r²SCAN with spin–orbit coupling gives conduction electrons in ZnPSeS2 in C2/m, monoclinic a peak τ-scaled power factor σS²/τ at 300 K under the constraint abs(S) ≥ 100 μV K⁻¹ of 2.5 ×10¹⁰ W/(m K² s).
r²SCAN with spin–orbit coupling predicts that electrons in Zn3InAlO6 in R3m has a peak relaxation-time-normalized power factor at 300 K of 2.1 ×10¹⁰ W/(m K² s), a peak relaxation-time-normalized power factor at 600 K of 5.7 ×10¹⁰ W/(m K² s) and a peak relaxation-time-normalized power factor at 900 K of 9.6 ×10¹⁰ W/(m K² s).
HSE06 with spin–orbit coupling gives positive charge carriers (holes) in ordered Ba0.8Sr0.2F2 in I4/m, tetragonal (remark: The holes are so heavy that they may hop rather than move in bands, which the calculation assumes) a peak relaxation-time-normalized power factor at 300 K of 9.2 ×10¹⁰ W/(m K² s), a peak relaxation-time-normalized power factor at 600 K of 7.6 ×10¹⁰ W/(m K² s) and a peak relaxation-time-normalized power factor at 900 K of 7.1 ×10¹⁰ W/(m K² s).
r²SCAN with spin–orbit coupling predicts that conduction electrons in BaZrO3 in Imma, orthorhombic has a peak τ-scaled power factor σS²/τ at 300 K under the constraint abs(S) ≥ 100 μV K⁻¹ of 13 ×10¹⁰ W/(m K² s).
HSE06 with spin–orbit coupling predicts that positive charge carriers (holes) in Ca5Si2N6 in C2/c, monoclinic has a peak relaxation-time-normalized power factor at 300 K of 7.1 ×10¹⁰ W/(m K² s), a peak relaxation-time-normalized power factor at 600 K of 16 ×10¹⁰ W/(m K² s) and a peak relaxation-time-normalized power factor at 900 K of 21 ×10¹⁰ W/(m K² s).
r²SCAN with spin–orbit coupling predicts that conduction electrons in zinc-blende InN (remark: The undoped crystal's own electrons and holes change the coefficient by 10 μV/K or more up to 10¹⁸ per cm³ at 300 K, up to 10¹⁹ at 600 K and up to 10¹⁹ at 900 K, and the second set's often at heavier doping and lower temperature too. Those values hang on the gap, and on giving electrons and holes the same relaxation time. r2SCAN can close a real gap. HSE06 gives these bands a gap of 0.48 eV) has a peak relaxation-time-normalized power factor at 300 K of 0.52 ×10¹⁰ W/(m K² s), a peak relaxation-time-normalized power factor at 600 K of 2.0 ×10¹⁰ W/(m K² s) and a peak relaxation-time-normalized power factor at 900 K of 3.9 ×10¹⁰ W/(m K² s).
r²SCAN with spin–orbit coupling predicts that holes in MgZn2As2 in P-3m1 (remark: The undoped crystal's own electrons and holes change the coefficient by 10 μV/K or more up to 10¹⁹ per cm³ at 600 K and up to 10²⁰ at 900 K, and the second set's often at heavier doping and lower temperature too. Those values, of which some even have their sign reversed, hang on the gap, and on giving electrons and holes the same relaxation time. r2SCAN usually makes a gap too narrow. HSE06 gives these bands a gap of 0.58 eV) has a peak τ-scaled power factor σS²/τ at 300 K under the constraint abs(S) ≥ 100 μV K⁻¹ of 5.7 ×10¹⁰ W/(m K² s) and a peak τ-scaled power factor σS²/τ at 600 K under the constraint abs(S) ≥ 100 μV K⁻¹ of 21 ×10¹⁰ W/(m K² s).
r²SCAN with spin–orbit coupling gives conduction electrons in In2TeSe2 in I4_1md, tetragonal a peak τ-scaled power factor σS²/τ at 300 K under the constraint abs(S) ≥ 100 μV K⁻¹ of 1.8 ×10¹⁰ W/(m K² s) and a peak τ-scaled power factor σS²/τ at 600 K under the constraint abs(S) ≥ 100 μV K⁻¹ of 5.2 ×10¹⁰ W/(m K² s).
r²SCAN with spin–orbit coupling gives conduction electrons in SrAg2Se2 in P-3m1, trigonal a peak relaxation-time-normalized power factor at 300 K of 1.5 ×10¹⁰ W/(m K² s), a peak relaxation-time-normalized power factor at 600 K of 4.0 ×10¹⁰ W/(m K² s) and a peak relaxation-time-normalized power factor at 900 K of 7.2 ×10¹⁰ W/(m K² s).
HSE06 with spin–orbit coupling gives electrons in CuPt-ordered GaAlAs2 in R3m a peak relaxation-time-normalized power factor at 300 K of 13 ×10¹⁰ W/(m K² s), a peak relaxation-time-normalized power factor at 600 K of 48 ×10¹⁰ W/(m K² s) and a peak relaxation-time-normalized power factor at 900 K of 95 ×10¹⁰ W/(m K² s).
HSE06 with spin–orbit coupling predicts that conduction electrons in ordered Sn0.25Ge0.25Si0.5 in I-42d, tetragonal has a peak relaxation-time-normalized power factor at 300 K of 20 ×10¹⁰ W/(m K² s), a peak relaxation-time-normalized power factor at 600 K of 73 ×10¹⁰ W/(m K² s) and a peak relaxation-time-normalized power factor at 900 K of 140 ×10¹⁰ W/(m K² s).
r²SCAN with spin–orbit coupling predicts that conduction electrons in CaMg2As2 in P-3m1, trigonal has a peak relaxation-time-normalized power factor at 300 K of 21 ×10¹⁰ W/(m K² s), a peak relaxation-time-normalized power factor at 600 K of 51 ×10¹⁰ W/(m K² s) and a peak relaxation-time-normalized power factor at 900 K of 81 ×10¹⁰ W/(m K² s).
r²SCAN with spin–orbit coupling predicts that conduction electrons in Ba2YAg5S6 in C2/m, monoclinic has a peak relaxation-time-normalized power factor at 300 K of 3.9 ×10¹⁰ W/(m K² s), a peak relaxation-time-normalized power factor at 600 K of 11 ×10¹⁰ W/(m K² s) and a peak relaxation-time-normalized power factor at 900 K of 17 ×10¹⁰ W/(m K² s).
HSE06 with spin–orbit coupling predicts that conduction electrons in C10H12O14Y2 in P-1, triclinic (remark: The electrons are so heavy that they may hop rather than move in bands, which the calculation assumes) has a peak relaxation-time-normalized power factor at 300 K of 0.48 ×10¹⁰ W/(m K² s), a peak relaxation-time-normalized power factor at 600 K of 0.25 ×10¹⁰ W/(m K² s) and a peak relaxation-time-normalized power factor at 900 K of 0.17 ×10¹⁰ W/(m K² s).
HSE06 with spin–orbit coupling gives holes in YSc3(BO3)4 in R32 a peak relaxation-time-normalized power factor at 300 K of 8.9 ×10¹⁰ W/(m K² s), a peak relaxation-time-normalized power factor at 600 K of 17 ×10¹⁰ W/(m K² s) and a peak relaxation-time-normalized power factor at 900 K of 21 ×10¹⁰ W/(m K² s).
HSE06 with spin–orbit coupling predicts that positive charge carriers (holes) in Sr2LaBiO6 in R-3, rhombohedral has a peak relaxation-time-normalized power factor at 300 K of 30 ×10¹⁰ W/(m K² s), a peak relaxation-time-normalized power factor at 600 K of 53 ×10¹⁰ W/(m K² s) and a peak relaxation-time-normalized power factor at 900 K of 59 ×10¹⁰ W/(m K² s).
HSE06 with spin–orbit coupling predicts that positive charge carriers (holes) in CuGaTeS in Cc, monoclinic has a peak relaxation-time-normalized power factor at 300 K of 9.1 ×10¹⁰ W/(m K² s), a peak relaxation-time-normalized power factor at 600 K of 31 ×10¹⁰ W/(m K² s) and a peak relaxation-time-normalized power factor at 900 K of 54 ×10¹⁰ W/(m K² s).
HSE06 with spin–orbit coupling gives positive charge carriers (holes) in InTa(PO4)2 in C2/m, monoclinic a peak relaxation-time-normalized power factor at 300 K of 12 ×10¹⁰ W/(m K² s), a peak relaxation-time-normalized power factor at 600 K of 17 ×10¹⁰ W/(m K² s) and a peak relaxation-time-normalized power factor at 900 K of 18 ×10¹⁰ W/(m K² s).
r²SCAN with spin–orbit coupling predicts that conduction electrons in α-CaZn2(PO4)2 has a peak relaxation-time-normalized power factor at 300 K of 3.0 ×10¹⁰ W/(m K² s), a peak relaxation-time-normalized power factor at 600 K of 8.2 ×10¹⁰ W/(m K² s) and a peak relaxation-time-normalized power factor at 900 K of 15 ×10¹⁰ W/(m K² s).
HSE06 with spin–orbit coupling predicts that conduction electrons in Ag2AlBSe4 in I-4, tetragonal has a peak relaxation-time-normalized power factor at 300 K of 1.6 ×10¹⁰ W/(m K² s), a peak relaxation-time-normalized power factor at 600 K of 4.4 ×10¹⁰ W/(m K² s) and a peak relaxation-time-normalized power factor at 900 K of 8.0 ×10¹⁰ W/(m K² s).
HSE06 with spin–orbit coupling predicts that electrons in Y3AlO6 in Cmc21 has a peak τ-scaled power factor σS²/τ at 300 K under the constraint abs(S) ≥ 100 μV K⁻¹ of 2.9 ×10¹⁰ W/(m K² s).
HSE06 with spin–orbit coupling predicts that conduction electrons in langasite-type Ca3Ga3TaSi2O14 has a peak τ-scaled power factor σS²/τ at 300 K under the constraint abs(S) ≥ 100 μV K⁻¹ of 4.3 ×10¹⁰ W/(m K² s).
HSE06 with spin–orbit coupling gives positive charge carriers (holes) in BeZnSi2As4 in I-4, tetragonal a peak τ-scaled power factor σS²/τ at 300 K under the constraint abs(S) ≥ 100 μV K⁻¹ of 8.0 ×10¹⁰ W/(m K² s) and a peak τ-scaled power factor σS²/τ at 600 K under the constraint abs(S) ≥ 100 μV K⁻¹ of 32 ×10¹⁰ W/(m K² s).
HSE06 with spin–orbit coupling gives electrons in AsS2 in P-1 a peak relaxation-time-normalized power factor at 300 K of 19 ×10¹⁰ W/(m K² s), a peak relaxation-time-normalized power factor at 600 K of 44 ×10¹⁰ W/(m K² s) and a peak relaxation-time-normalized power factor at 900 K of 67 ×10¹⁰ W/(m K² s).